Computed values

Q: What does DFT-PBEsol give for Mg3S2Se (space group Immm)?
A: The cell volume V (12 atoms) is 219.7 Å³.